First-principles data

Compound & Symmetry & System & Method & Valence band maximum below the vacuum level [eV] \\
\hline
ScPdP (010) & Pnma & thickness t = 7.6 Å & BLYP & 3.90 \\
Ba$_{2}$CuWO$_{6}$ (101) & I4/mmm & outermost layer half a plane of Cu, subsurface BaO$_{2}$, from the bulk band edges & r2SCAN & 4.59 \\
rubidium nickel tribromide (21-30) & P6$_{3}$/mmc & outermost layer half a plane of Br, subsurface Br (out of RbBr), Rb (out of RbBr), half a plane of Br, 2 Ni, 2 Br, RbBr, RbBr, 2 Br and 2 Ni, from the bulk band edges & HSE06 & 7.08 \\
Ag$_{2}$InGaTe$_{4}$ (110) & I-4 & outermost layer Te, subsurface AgIn, from the bulk band edges & r²SCAN+rVV10 & 5.17 \\
KAuBr3 & - & (100) film, about 11 Å thick (on the ordered crystal's own axes) & HISS & 6.15 \\
BaLaAgTe$_{3}$ (010) & Cmcm & outermost layer Ba, subsurface 2 Te, from the bulk band edges & HSE06 & 3.61 \\
SnGe2O6 & P42/mnm & (101) surface & r²SCAN+rVV10 & 8.22 \\
CdHg2SeTe2 & Imm2 & (100) surface, 6.8 Å film & HSE06 & 5.49 \\
HfSi$_{2}$C$_{3}$ (100) & Imm2 & thickness t = 8.0 Å & r2SCAN & 4.45 \\
CaLa$_{4}$Si$_{3}$O$_{13}$ (10-10) & P6$_{3}$ & outermost layer O, subsurface O and SiO, from the bulk band edges & r2SCAN & 7.03 \\
wurtzite-kesterite Ag$_{2}$ZnSiS$_{4}$ (011) & - & outermost layer half a plane of Ag, subsurface Ag and S, from the bulk band edges & r2SCAN & 5.85 \\
C$_{14}$H$_{14}$CoN$_{2}$O$_{8}$ (001) & P-1 & outermost layer half a plane of O, subsurface H, from the bulk band edges & HSE06 & 7.66 \\